Computed values

1. triclinic CCu3F2O12Si4 in P-1: r2SCAN+U+rVV10 volume of the conventional unit cell 265.3 Å³, number of atoms in the cell 22, volume per atom 12.06 Å³
2. 1T-Se2Ta: PBE+D3(BJ) volume of the conventional unit cell (3 atoms) 63.06 Å³, volume per atom 21.02 Å³